{"compound": "SCBO", "space_group": "I-42m, #121", "method": "r²SCAN", "rms displacement at 298 K (O, c) [Å]": 0.179, "rms displacement at 298 K (O, perpendicular to c) [Å]": 0.076}
{"compound": "SrZr4N6", "space_group": "Cmcm, #63", "method": "r²SCAN", "rms displacement at 298 K (Sr, a) [Å]": 0.064, "rms displacement at 298 K (Sr, b) [Å]": 0.070, "rms displacement at 298 K (Sr, c) [Å]": 0.076, "rms displacement at 298 K (Zr, a) [Å]": 0.060, "rms displacement at 298 K (Zr, b) [Å]": 0.058, "rms displacement at 298 K (Zr, c) [Å]": 0.060}
{"compound": "barium cobalt vanadate", "space_group": "I41/acd, #142", "method": "r2SCAN+U", "rms displacement at 298 K (O, c) [Å]": 0.090, "rms displacement at 298 K (O, perpendicular to c) [Å]": 0.090}
{"compound": "KAgNpS3", "space_group": "Cmcm, #63", "method": "r²SCAN", "rms displacement at 298 K (Np, a) [Å]": 0.075, "rms displacement at 298 K (Np, b) [Å]": 0.111, "rms displacement at 298 K (Np, c) [Å]": 0.078, "rms displacement at 298 K (S, a) [Å]": 0.101, "rms displacement at 298 K (S, b) [Å]": 0.116, "rms displacement at 298 K (S, c) [Å]": 0.102}
{"compound": "hexagonal perovskite Ba5Nb4O15", "method": "r²SCAN", "rms displacement at 298 K (Ba, c) [Å]": 0.083, "rms displacement at 298 K (Ba, perpendicular to c) [Å]": 0.083, "rms displacement at 298 K (Nb, c) [Å]": 0.059, "rms displacement at 298 K (Nb, perpendicular to c) [Å]": 0.064, "rms displacement at 298 K (O, c) [Å]": 0.089, "rms displacement at 298 K (O, perpendicular to c) [Å]": 0.093}
{"compound": "MnTiO4", "space_group": "P21/c, #14", "method": "r2SCAN+U", "rms displacement at 298 K (Mn, a) [Å]": 0.052, "rms displacement at 298 K (Mn, b) [Å]": 0.054, "rms displacement at 298 K (Mn, c) [Å]": 0.053, "rms displacement at 298 K (Ti, a) [Å]": 0.067, "rms displacement at 298 K (Ti, b) [Å]": 0.069, "rms displacement at 298 K (Ti, c) [Å]": 0.066}
{"compound": "La2OS2", "space_group": "Cmc21, #36", "method": "r²SCAN", "rms displacement at 298 K (S, a) [Å]": 0.089, "rms displacement at 298 K (S, b) [Å]": 0.099, "rms displacement at 298 K (S, c) [Å]": 0.096}
{"compound": "CdZnTe2", "space_group": "P-4m2, #115", "method": "r2SCAN+rVV10", "rms displacement at 298 K (Cd, c) [Å]": 0.137, "rms displacement at 298 K (Cd, perpendicular to c) [Å]": 0.143, "rms displacement at 298 K (Zn, c) [Å]": 0.136, "rms displacement at 298 K (Zn, perpendicular to c) [Å]": 0.134, "rms displacement at 298 K (Te, c) [Å]": 0.117, "rms displacement at 298 K (Te, perpendicular to c) [Å]": 0.118}
{"compound": "Sr3Ga3Ge2SbO14", "space_group": "P321, #150", "method": "r²SCAN", "rms displacement at 298 K (Sr, c) [Å]": 0.085, "rms displacement at 298 K (Sr, perpendicular to c) [Å]": 0.088, "rms displacement at 298 K (Ga, c) [Å]": 0.070, "rms displacement at 298 K (Ga, perpendicular to c) [Å]": 0.077, "rms displacement at 298 K (Ge, c) [Å]": 0.072, "rms displacement at 298 K (Ge, perpendicular to c) [Å]": 0.075}
{"compound": "CrUSe3", "space_group": "Pnma, #62", "method": "r²SCAN", "rms displacement at 298 K (Cr, a) [Å]": 0.097, "rms displacement at 298 K (Cr, b) [Å]": 0.089, "rms displacement at 298 K (Cr, c) [Å]": 0.095, "rms displacement at 298 K (U, a) [Å]": 0.081, "rms displacement at 298 K (U, b) [Å]": 0.109, "rms displacement at 298 K (U, c) [Å]": 0.101}
{"compound": "Sr5SnTe6", "space_group": "C2/m, #12", "method": "r2SCAN+rVV10", "rms displacement at 298 K (Sr, a) [Å]": 0.112, "rms displacement at 298 K (Sr, b) [Å]": 0.112, "rms displacement at 298 K (Sr, c) [Å]": 0.112, "rms displacement at 298 K (Sn, a) [Å]": 0.134, "rms displacement at 298 K (Sn, b) [Å]": 0.134, "rms displacement at 298 K (Sn, c) [Å]": 0.135}
{"compound": "sodium zinc orthosilicate", "space_group": "Pc, #7", "method": "r²SCAN", "rms displacement at 298 K (Na, a) [Å]": 0.128, "rms displacement at 298 K (Na, b) [Å]": 0.121, "rms displacement at 298 K (Na, c) [Å]": 0.114, "rms displacement at 298 K (Zn, a) [Å]": 0.092, "rms displacement at 298 K (Zn, b) [Å]": 0.089, "rms displacement at 298 K (Zn, c) [Å]": 0.088}
{"compound": "CsHoZnSe3", "space_group": "Cmcm, #63", "method": "r2SCAN+rVV10", "rms displacement at 298 K (Cs, a) [Å]": 0.132, "rms displacement at 298 K (Cs, b) [Å]": 0.127, "rms displacement at 298 K (Cs, c) [Å]": 0.176, "rms displacement at 298 K (Ho, a) [Å]": 0.088, "rms displacement at 298 K (Ho, b) [Å]": 0.118, "rms displacement at 298 K (Ho, c) [Å]": 0.090}
{"compound": "Zr8C4O", "space_group": "P-4m2, #115", "method": "r²SCAN", "rms displacement at 298 K (Zr, c) [Å]": 0.057, "rms displacement at 298 K (Zr, perpendicular to c) [Å]": 0.064, "rms displacement at 298 K (C, c) [Å]": 0.067, "rms displacement at 298 K (C, perpendicular to c) [Å]": 0.066, "rms displacement at 298 K (O, c) [Å]": 0.083, "rms displacement at 298 K (O, perpendicular to c) [Å]": 0.069}
{"compound": "Sr5CaS6", "space_group": "C2/m", "method": "r2SCAN+rVV10", "rms displacement at 298 K (S, a) [Å]": 0.092, "rms displacement at 298 K (S, b) [Å]": 0.092, "rms displacement at 298 K (S, c) [Å]": 0.092}
{"compound": "Mg2ZnF6", "space_group": "P-3m1, #164", "method": "r²SCAN", "rms displacement at 298 K (Mg, c) [Å]": 0.103, "rms displacement at 298 K (Mg, perpendicular to c) [Å]": 0.077, "rms displacement at 298 K (Zn, c) [Å]": 0.112, "rms displacement at 298 K (Zn, perpendicular to c) [Å]": 0.078, "rms displacement at 298 K (F, c) [Å]": 0.101, "rms displacement at 298 K (F, perpendicular to c) [Å]": 0.091}
{"compound": "neodymium formate", "space_group": "R3m, #160", "method": "r²SCAN", "rms displacement at 298 K (Nd, c) [Å]": 0.072, "rms displacement at 298 K (Nd, perpendicular to c) [Å]": 0.077, "rms displacement at 298 K (H, c) [Å]": 0.120, "rms displacement at 298 K (H, perpendicular to c) [Å]": 0.241, "rms displacement at 298 K (C, c) [Å]": 0.090, "rms displacement at 298 K (C, perpendicular to c) [Å]": 0.117}
{"compound": "β-magnesium pyrovanadate", "method": "r²SCAN", "rms displacement at 298 K (O, a) [Å]": 0.100, "rms displacement at 298 K (O, b) [Å]": 0.103, "rms displacement at 298 K (O, c) [Å]": 0.100}
{"compound": "SnSb4Te7", "space_group": "P-3m1, #164", "method": "r2SCAN+rVV10", "rms displacement at 298 K (Sn, c) [Å]": 0.133, "rms displacement at 298 K (Sn, perpendicular to c) [Å]": 0.111, "rms displacement at 298 K (Sb, c) [Å]": 0.145, "rms displacement at 298 K (Sb, perpendicular to c) [Å]": 0.115, "rms displacement at 298 K (Te, c) [Å]": 0.116, "rms displacement at 298 K (Te, perpendicular to c) [Å]": 0.101}
{"compound": "BiCrTeO6", "space_group": "P-31c, #163", "method": "r2SCAN+U", "rms displacement at 298 K (Bi, c) [Å]": 0.073, "rms displacement at 298 K (Bi, perpendicular to c) [Å]": 0.077, "rms displacement at 298 K (Cr, c) [Å]": 0.072, "rms displacement at 298 K (Cr, perpendicular to c) [Å]": 0.057, "rms displacement at 298 K (Te, c) [Å]": 0.064, "rms displacement at 298 K (Te, perpendicular to c) [Å]": 0.053}
{"compound": "CuInSnSe4", "space_group": "I-4, #82", "method": "r2SCAN+rVV10", "rms displacement at 298 K (Se, c) [Å]": 0.119, "rms displacement at 298 K (Se, perpendicular to c) [Å]": 0.115}
{"compound": "CuTaO3", "space_group": "C2/m, #12", "method": "r²SCAN", "rms displacement at 298 K (Cu, a) [Å]": 0.118, "rms displacement at 298 K (Cu, b) [Å]": 0.130, "rms displacement at 298 K (Cu, c) [Å]": 0.089, "rms displacement at 298 K (Ta, a) [Å]": 0.081, "rms displacement at 298 K (Ta, b) [Å]": 0.079, "rms displacement at 298 K (Ta, c) [Å]": 0.087}
{"compound": "Sr5Ga6O14", "space_group": "P21/c", "method": "r²SCAN", "rms displacement at 298 K (Sr, a) [Å]": 0.100, "rms displacement at 298 K (Sr, b) [Å]": 0.099, "rms displacement at 298 K (Sr, c) [Å]": 0.096, "rms displacement at 298 K (Ga, a) [Å]": 0.080, "rms displacement at 298 K (Ga, b) [Å]": 0.074, "rms displacement at 298 K (Ga, c) [Å]": 0.075}
{"compound": "BaInGaF6", "space_group": "P3m1, #156", "method": "r²SCAN", "rms displacement at 298 K (F, c) [Å]": 0.146, "rms displacement at 298 K (F, perpendicular to c) [Å]": 0.136}